Simulation summary

Q: What does r2SCAN shifted to the HSE06 gap give for Ba3CaCuSi6O17 (Ama2)?
A: The onset of direct absorption at 1 per μm is 4.99 eV, the theoretical onset above band gap is 0.59 eV, the onset of direct absorption at 10 per μm is 8.71 eV, the direct absorption at 589 nm is 0.00 per μm and the efficiency of an ideal solar cell 0.5 μm thick by direct absorption is 0.0 %.

Task: estimate the DFT-r2SCAN result for Hf3Al4C6 (R-3m).
Answer: shear modulus 151 GPa, Young's modulus 364 GPa, Poisson ratio 0.20, density 7.68 g/cm³, hydrostatic bulk modulus 205 GPa and universal anisotropy index 0.04

Q: What does DFT-r2SCAN give for Cs2TiO(P2O7) (Pnma)?
A: The distance to the next valence band is 0.00 eV.

Task: estimate the r2SCAN+rVV10 result for Na4Pt5H2 (P4/mnc).
Answer: density 10.36 g/cm³, energy above competing phases 233 meV/atom, cohesive energy 3.76 eV/atom and states at Fermi level 0.21 per eV per atom

Q: What does revPBE+D3 give for CsCl-type ScIr?
A: The magnetic moment is 0.00 μB/atom.

Task: estimate the DFT-r2SCAN result for CdGe3C2 (P3m1) (at 5 GPa).
Answer: theoretical band gap 0.00 eV

Q: What does DFT-r2SCAN give for Ti3Al2O (P4132)?
A: The magnetic moment is 0.00 μB/atom.

Task: estimate the LDA+U result for AmBr3 (P63/m).
Answer: largest spin moment on one atom 5.902 μB

Q: What does DFT-r2SCAN give for the (001) facet of Z phase (CrNbN) (top layer N, then Nb)?
A: The tensile surface stress averaged over directions is 5.0 N/m.

Q: What does DFT-HSE06 give for MgH10As4O16 (P-1)?
A: The theoretical band gap is 6.02 eV.

Task: estimate the DFT-r2SCAN result for NbVMo4 (P4/mmm).
Answer: unscreened plasma energy of free electrons 6.94 eV, least unscreened plasma energy over polarisations 6.27 eV, lowest plasmon 11.17 eV, sunlight absorbed by an opaque piece 34 %, daylight through a 10 nm film 14 % and width of hyperbolic range 0.00 eV

Task: estimate the DFT-r2SCAN result for Ca3MnN3 (Cmcm).
Answer: shear modulus 56.0 GPa, Young's modulus 141 GPa, Poisson ratio 0.25, density 3.39 g/cm³, hydrostatic bulk modulus 95.3 GPa and universal anisotropy index 0.15

Q: What does evGW0@PBEsol give for RbSnP (R3m)?
A: The theoretical smallest direct gap is 1.139 eV.

Task: estimate the DFT-HSE06 result for La on Hf's site next to Y on Hf's site in HfZrO4 (Pc) (an ordered alloy) (remark: the host may rearrange around La_Hf–Y_Hf(+2)).
Answer: net spin moment (charge +2) 2 μB

Q: What does r2SCAN+rVV10 give for KLiSbCl6 (P-31c)?
A: The magnetic moment is 0.11 μB/atom.

Q: What does r2SCAN + SOC give for Fe3Pd12Al (P4/mmm)?
A: The spin magnetisation is 0.68 T.

Task: estimate the r2SCAN+U+rVV10 result for KMnAsCl6 (P312).
Answer: energy above hull 57 meV/atom and density 2.57 g/cm³

Task: estimate the DFT-HSE06 result for a mercury substitutional on silver (site 1 of 2) in Fr2Ag2HfSe4 (C2) (on 1 of 8 sublattice sites).
Answer: theoretical widest gap near the Fermi level 1.296 eV, theoretical gap between filled and empty levels 0.423 eV, net spin moment of the cell 1 μB and largest spin moment on one atom 0.217 μB

Q: What does HSE06, intrinsic part, bands filled at 300 K give for TaW (Cmmm)?
A: The spin Hall conductivity in HSE06 is -461 ħ/e S/cm and the spin Hall conductivity in HSE06 with the spin along its own flow is 229 ħ/e S/cm.

Q: What does rVV10 give for Sn4TeS7 (P3m1) (+3% biaxial strain in the (0001) plane, other dimensions held) (remark: doubtful)?
A: The hole mass (harmonic mean over directions) is 1.171 m_e.

Task: estimate the DFT-r2SCAN result for LaMn2C2 (I4/mmm).
Answer: quadrupole coupling size (Mn) 39.9 MHz, highest NQR line (Mn) 12.0 MHz, field gradient Vzz (C) 0.74 ×10²¹ V/m² and field gradient's asymmetry (C) 0.00

Task: estimate the DFT-PBEsol result for K2NiF4-type Ca2GeO4 ((001) plane strained biaxially by +1.5%).
Answer: electron effective mass 0.43 m_e

Q: What does PET-OMat-S (machine-learned potential) give for HfAl5 (Cmmm)?
A: The formation energy is -0.21 eV/atom.

Task: estimate the r2SCAN+rVV10 result for Er2MgIr3 (P4/mmm) (partner: Cu(001)).
Answer: work of adhesion to Cu(001) by r2SCAN+rVV10 3.37 J/m²